{"compound": "ZrPb", "space_group": "Pnma", "method": "PET-OMAD-S (machine-learned potential)", "cell volume [Å³]": 191.2, "number of atoms in the cell": 8}
{"compound": "Nb2Be2Si", "space_group": "Fdd2", "method": "r2SCAN", "unit-cell volume [Å³]": 508.0, "number of formula units Z": 8}
{"compound": "CuAu-ordered InAgSe2", "method": "r²SCAN+D3(BJ)-ATM", "volume of the conventional unit cell (Z = 1) [Å³]": 110.6, "volume per atom [Å³]": 27.66}
{"compound": "HfGaSi", "space_group": "Cmcm", "method": "r2SCAN", "volume of the unit cell (Z = 4) [Å³]": 202.3}
{"compound": "Nb3Ho2Si4", "space_group": "Pnma", "method": "r2SCAN", "unit-cell volume (36 atoms) [Å³]": 644.0, "volume per atom [Å³]": 17.89}
{"compound": "WMoGe4", "space_group": "P4/mmm", "method": "PBEsol", "unit cell volume [Å³]": 89.24, "number of formula units Z": 1, "volume per atom [Å³]": 14.87}
{"compound": "Ga3Al5As4Sb4", "space_group": "Pm", "method": "PET-MAD-S 1.6 (machine-learned potential)", "unit-cell volume [Å³]": 416.7, "number of formula units Z": 1}
{"compound": "PbGeSi4N8", "space_group": "I-4", "method": "r2SCAN", "conventional cell volume [Å³]": 306.3, "number of formula units Z": 2, "volume per atom [Å³]": 10.94}
{"compound": "LaH2F", "space_group": "P6/mmm", "method": "AM05", "cell volume (Z = 1) [Å³]": 69.05}
{"compound": "Sc3Na2KSe6", "space_group": "Cm", "method": "r2SCAN", "unit cell volume [Å³]": 587.4, "number of formula units Z": 2}
{"compound": "La2NBi", "space_group": "P4/nmm", "method": "HSE06", "cell volume V [Å³]": 221.4, "number of formula units Z": 2}
{"compound": "NbCrP", "space_group": "P-62m", "method": "PBEsol", "unit cell volume [Å³]": 117.5, "number of formula units Z": 3}
{"compound": "K4(S2)(CO3)", "space_group": "P-6m2", "method": "r2SCAN", "unit-cell volume [Å³]": 225.5, "number of formula units Z": 1, "volume per atom [Å³]": 22.55}
{"compound": "ZnPbMg2Te4", "space_group": "Cm", "method": "vdW-DF-cx", "remark": "doubtful: this method may have relaxed the cell to another structure than the given one", "volume of the unit cell (16 atoms) [Å³]": 504.9}
{"compound": "Zn2Hg2STe3", "space_group": "Cm", "method": "PET-OMAD-S (machine-learned potential)", "volume of the unit cell (16 atoms) [Å³]": 460.9, "volume per atom [Å³]": 28.81}
{"compound": "WSnO5", "space_group": "Pmn2_1", "method": "PET-OMat-S (machine-learned potential)", "remark": "doubtful", "unit cell volume [Å³]": 203.9, "number of atoms in the cell": 14, "volume per atom [Å³]": 14.56}
{"compound": "Pb7S5Se2", "space_group": "C2/m", "method": "r²SCAN+rVV10", "cell volume (Z = 2) [Å³]": 755.4}
{"compound": "PbBe3S3Se", "space_group": "P3m1", "method": "B3LYP", "volume of the conventional unit cell [Å³]": 155.8, "number of atoms in the cell": 8, "volume per atom [Å³]": 19.47}
{"compound": "PbTe2", "space_group": "Pnnm", "method": "r²SCAN+rVV10", "unit cell volume (6 atoms) [Å³]": 229.9, "volume per atom [Å³]": 38.31}
{"compound": "NbZn2Ga", "space_group": "P4/mmm", "method": "r²SCAN+rVV10", "volume of the unit cell (Z = 1) [Å³]": 59.24, "volume per atom [Å³]": 14.81}
{"compound": "alpha-Sr2V2O7", "space_group": "P-1", "method": "HSE06", "unit-cell volume [Å³]": 653.4, "number of atoms in the cell": 44}
{"compound": "B2 FeV", "method": "r2SCAN", "volume of the unit cell (2 atoms) [Å³]": 25.28}
{"compound": "ZnCdMg2O4", "space_group": "P3m1", "method": "MACE-MPA-0+D3(BJ) (machine-learned potential)", "unit cell volume [Å³]": 104.1, "number of formula units Z": 1, "volume per atom [Å³]": 13.01}
{"compound": "Ti3ZrO8", "space_group": "C222", "method": "r2SCAN", "cell volume V [Å³]": 292.4, "number of formula units Z": 2, "volume per atom [Å³]": 12.18}